DFT results

Formula; Space group; System; Method; Remark; Result
potassium manganese chloride (KMnCl3); P21/m, #11; neutral fluorine at an interstitial site, periodic cell with 30 atoms; PBEsol; not the ground state; "total magnetic moment per cell 29 μ_B; largest on-site spin moment 4.268 μ_B"
CoPt2Cu; I4/mmm; -; HSE06; -; calculated bandgap 0.00 eV